Simulation summary

DFT (r2SCAN) run on As (space group Im-3m) finished: plasma frequency ωp = 13.15 eV, RMS Fermi velocity = 15.5 ×10⁵ m/s, ρ·λ = 4.45 ×10⁻¹⁶ Ω m²
DFT (r2SCAN) run on SrB₂O₆H₄ (space group C2/c) finished: r2SCAN gap without SOC = 6.01 eV
DFT (r2SCAN) run on SrCaMg (space group I4mm) finished: unscreened Drude plasma energy = 4.25 eV, plasmonic quality factor −ε1/ε2 at 633 nm = 1.6, solar absorptance of an opaque sample = 30 %, T_vis of a 10 nm film = 59 %, spectral width of the indefinite-permittivity range = 0.00 eV
DFT (r2SCAN) run on Ba2CuGa4Ge3 (space group P-4m2) finished: main component Vzz of the EFG tensor at Ba = -3.40 ×10²¹ V/m², η of the EFG at Ba = 0.28, absolute value of eQV_zz/h at the barium nucleus = 19.4 MHz, Ba NQR frequency ν_NQR (highest line) = 9.82 MHz, main component Vzz of the EFG tensor at Cu = -2.99 ×10²¹ V/m², η of the EFG at Cu = 0.00
DFT (r2SCAN) run on Ni₈Ge₂B₃ (space group Pmmn) finished: single-crystal elastic constant C11 = 264 GPa, single-crystal elastic constant C12 = 177 GPa, single-crystal elastic constant C13 = 174 GPa, single-crystal elastic constant C22 = 363 GPa, single-crystal elastic constant C23 = 151 GPa, single-crystal elastic constant C33 = 336 GPa
DFT (r2SCAN) run on Bi₂AgTi₆ (space group P-62m) finished: density of states at the Fermi energy including spin-orbit interaction = 0.76 per eV per atom
DFT (r2SCAN) run on LiMoO2(PO4) (space group Pbcn) finished: electron effective mass along a = 2.4 m_0, electron effective mass along c = 4.6 m_0, electron effective mass along the b axis = 13 m_0
AM05 run on PdCo₂Mn (space group P4mm) finished: total magnetic moment per atom = 1.82 μB per atom
DFT (r2SCAN) run on Ir₃RhY₂ (space group R-3m) finished: shear modulus G = 85.5 GPa, Young modulus = 225 GPa, Poisson ratio = 0.31, D_calc = 13.4 g cm⁻³, bulk modulus = 202 GPa, universal anisotropy index A^U = 0.24
r2SCAN+U run on SrCr2F6 (space group C2/m) finished: single-crystal elastic constant C46 = -4.5 GPa
hybrid DFT (HSE06) run on Pb₂Cl₅F (space group I4mm) finished: theoretical band-gap energy = 1.98 eV
r2SCAN+U run on MgCr2O2(PO4)2 (space group P1) finished: NV (300 K) = 4e+19 cm⁻³, separation of the two highest valence bands in the VBM spin channel = 0.51 eV, absolute energy difference between the majority- and minority-spin VBMs = 1.10 eV
r2SCAN+rVV10 run on AlGa₃N₄(010) [wurtzite (11-20)] on ZrSiO₄(110) finished: W_sep = 1.15 J/m2, shortest interatomic distance across the interface = 1.74 angstrom, interfacial dipole = -0.09 eV
DFT (r2SCAN) run on UNiP2 (space group I4/mmm) finished: U spin moment magnitude (with SOC) = 1.64 Bohr magnetons, Ni spin moment magnitude (with SOC) = 0.43 Bohr magnetons, net spin moment with SOC = 1.35 μB per formula unit
DFT (PBEsol) run on rock salt LaTe finished: D_calc = 6.78 g cm⁻³, decomposition energy (negative if stable) = -102 meV atom⁻¹, DOS at the Fermi level = 0.72 per eV per atom [experimental value: density = 6.68 g/cm³ (cubic, theoretical density)]
r2SCAN+U run on Sr5La5CuNi4O20 (space group P1) finished: main component Vzz of the EFG tensor at Cu = 4.98 ×10²¹ V/m², η of the EFG at Cu = 0.06, absolute value of eQV_zz/h at the copper nucleus = 26.5 MHz, Cu NQR frequency ν_NQR (highest line) = 13.3 MHz
MACE-MPA-0 (machine-learned potential) run on Pd₃B₂ (space group Imma) finished: formation energy from the elements = 0.01 eV/atom
LC-ωPBE run on Hf2RuNiBi2 (space group I-42d) finished: elastic stiffness coefficient c33 = 276.4 GPa, elastic stiffness coefficient c44 = 82.24 GPa, VRH Poisson's ratio = 0.277, longitudinal wave velocity of the polycrystalline aggregate = 4.594 km s⁻¹, polycrystalline shear wave velocity = 2.551 km s⁻¹, Debye characteristic temperature from elastic data = 311.6 K
hybrid DFT (HSE06) run on Mo₃V₃Si₂ (space group R32), m/n superlattice, m = 1, n = 1 finished: volume per atom = 13.4 A^3/atom
DFT (r2SCAN) run on antiperovskite La3InN (space group Pm-3m) finished: (1/ρ)(dρ/dT) at 300 K = 0.37 % per K, 77 K resistivity = 6.8 μΩ·cm, 8 nm wire resistivity at 300 K along the best of three axes = 58 μΩ·cm, electronic mean free path λ at T = 300 K weighted by contribution to the current = 6.8 nm, τ_Drude (300 K) = 13 fs, carrier thermal conductivity at 300 K according to the Wiedemann–Franz law = 18 W/mK
DFT (r2SCAN) run on Ta6Mo5Sb (space group Immm) finished: Ta 5d partial density of states at the Fermi level per eV per Ta atom = 0.32, Mo 4d partial density of states at the Fermi level per eV per Mo atom = 0.42, Sb 5s partial density of states at the Fermi level per eV per Sb atom = 0.022, Sb 5p partial density of states at the Fermi level per eV per Sb atom = 0.24
DFT (PBEsol) run on Hg₃AgAu₃Mg₂ (space group Cm) (remark: doubtful: the cell and its end members may not have kept one structure) finished: enthalpy of mixing ΔH_mix from the C2/m end members Mg₂Au₃Ag₄ and Mg₂Au₃Hg₄ = -11.65 meV atom⁻¹
DFT (r2SCAN) run on CuCo₂Ta₃ (space group P-3m1) finished: frequency of the lowest Γ-point optical mode (negative values denote imaginary frequencies) = 87.94 cm-1
DFT (r2SCAN) run on Y₃GeSe₂ (space group Immm) finished: bulk modulus B = 76 GPa
DFT (r2SCAN) run on IrRu₅V₄ (space group C2/m) finished: single-crystal elastic constant C46 = -19.4 GPa
DFT (r2SCAN) run on CuCmS2 (space group P21/c) finished: total magnetic moment = 0.00 μB per formula unit
hybrid DFT (HSE06) run on AgBaAs (space group P6₃/mmc), Ag_Ba finished: transition level ε(0/-) measured from the VBM = 0.00 eV, transition level ε(0/-) measured down from the CBM = 0.69 eV
DFT (r2SCAN) run on WSrF₅ (space group C2/c), Nb_W, 1/4 substitution finished: cell parameter a = 9.660 angstrom, lattice constant b = 6.942 angstrom, lattice constant c = 7.989 angstrom, average of the 6 shortest interatomic distances from the doping site = 2.079 angstrom, relative change in mean atomic volume = 2.731 %
DFT (r2SCAN) run on Pd₂MgSc (space group Fm-3m) finished: interband ε2 at 3 eV = 6.9, interband ε2 at 5 eV = 9.2
r2SCAN+rVV10 run on Cmcm AgCuS(010) on I-42d CuInSe2(110) finished: W_sep = 0.485 J/m2, shortest interatomic distance across the interface = 2.35 angstrom, interfacial dipole = 0.399 eV
DFT (r2SCAN) run on AgZr₂ (space group C2/m) finished: main component Vzz of the EFG tensor at Ag = -4.17 ×10²¹ V/m², η of the EFG at Ag = 0.88
DFT (PBEsol) run on Ca₃SrS₄ (space group Cmmm) finished: orientationally averaged effective hole mass (harmonic average) = 0.477 m_0, G_Hill = 39.66 GPa, Young's modulus E in the Hill approximation = 97.28 GPa, VRH Poisson's ratio = 0.227, longitudinal wave velocity of the polycrystalline aggregate = 6.133 km s⁻¹